Within r²SCAN, TiVCr4 (space group F-43m) is found to have a conventional cell volume (24 atoms) of 306.5 Å³.

Cu3VS2Te2 (space group Cmm2) was studied in PET-OMAD-S (machine-learned potential), where its volume of the unit cell equals 345.7 Å³ and its number of formula units Z equals 2.

Within HSE, orthorhombic Pd7AgCuSn3 (space group Imm2) is found to have a unit cell volume of 385.9 Å³ and a number of formula units Z of 2.

Within BEEF-vdW, orthorhombic Ca2Co4B4ON (space group Cmmm) is found to have a conventional cell volume (24 atoms) of 253.1 Å³.